Task: estimate the r2SCAN result for Cu6ZnO8 (copper zinc oxide) in #225.
Answer: minimum copper–oxygen bond distance d_min 1.88 angstrom and minimum zinc–oxygen bond distance d_min 2.21 angstrom